Ir4 Ni5 in I4/mmm
functional: PET-OMat-S (machine-learned potential)
unit cell volume: 232.2 Å³
number of formula units Z: 2
volume per atom: 12.90 Å³

Ge1 W2 in P-3m1
functional: DFT-LDA
unit cell volume (3 atoms): 46.58 Å³

K2 Na4 Rb2 S3 Se1 in I4mm
functional: SevenNet-0 (machine-learned potential)
volume of the unit cell: 687.9 Å³
number of formula units Z: 2
volume per atom: 28.66 Å³

Au1 Cl6 Cs2 Mn1 in P-3m1
functional: DFT (PBE)
unit cell volume: 302.8 Å³
number of atoms in the cell: 10
volume per atom: 30.28 Å³

As2 O3 in P-1
functional: r2SCAN+D4
unit cell volume: 345.2 Å³
number of formula units Z: 4

As1 K1 Li1 Na1 S4 in I-4
functional: r2SCAN+rVV10
cell volume: 373.3 Å³
number of atoms in the cell: 16
volume per atom: 23.33 Å³

Cu16Hg8Si7PoTe32 in P-42m
functional: DFT (r2SCAN)
unit cell volume (Z = 1): 1824 Å³
volume per atom: 28.50 Å³

La3 Tl1 in Pm-3m
functional: LDA+U
volume of the conventional unit cell: 118.2 Å³
number of atoms in the cell: 4
volume per atom: 29.56 Å³

A15 Zr3Sn
functional: DFT (PBEsol)
conventional cell volume: 172.8 Å³
number of atoms in the cell: 8
volume per atom: 21.60 Å³

pilsenite (Bi4Te3)
functional: r2SCAN+rVV10
volume of the unit cell (hexagonal axes, 21 atoms): 732.2 Å³

Al2 Ga2 In1 Sb5 in R3m
functional: DFT (PBEsol)
cell volume (hexagonal axes): 899.0 Å³
number of atoms in the cell: 30

As2 Pd8 Sn1 in P-1
functional: PET-MAD-S 1.6 (machine-learned potential)
unit cell volume: 174.8 Å³
number of atoms in the cell: 11

Br3 Cl3 Cs2 Os1 in Fmm2
functional: DFT (PBEsol)
cell volume V: 1114 Å³
number of formula units Z: 4
volume per atom: 30.94 Å³

I1 K1 in Fm-3m
functional: DFT (PBEsol)
conventional cell volume: 345.1 Å³
number of atoms in the cell: 8

Ge1 Mo1 Y1 in P4/nmm
functional: DFT (PBEsol)
unit cell volume (6 atoms): 115.8 Å³

Ag1 Cs2 Cu1 O4 in Amm2
functional: hybrid DFT (HSE06)
cell volume: 374.7 Å³
number of formula units Z: 2

Al1 K1 Ta4 Te4 in P4/m
functional: r2SCAN+rVV10
unit cell volume (Z = 2): 750.2 Å³

Tl3VS4 in I-43m
functional: revTPSS
cell volume V (16 atoms): 426.6 Å³
volume per atom: 26.66 Å³

Lu1 O4 Sb1 in P2_1/c
functional: hybrid DFT (HSE06)
volume of the conventional unit cell (Z = 4): 292.1 Å³

As1 B2 Ga1 N2 in P3m1
functional: DFT-LDA
volume of the conventional unit cell (12 atoms): 131.5 Å³
volume per atom: 10.95 Å³

Cs3ScAs2 in Ibam
functional: r2SCAN+rVV10
conventional cell volume: 949.7 Å³
number of formula units Z: 4
volume per atom: 39.57 Å³

Gd1 Si1 Zn1 in P-6m2
functional: DFT (PBEsol)
volume of the unit cell: 58.17 Å³
number of formula units Z: 1
volume per atom: 19.39 Å³

wolframite-type NiMoO4 in P2/c
functional: hybrid DFT (HSE06)
unit cell volume: 126.8 Å³
number of formula units Z: 2

CsLiCdTe2 in I-4m2
functional: LAK
unit cell volume: 360.8 Å³
number of formula units Z: 2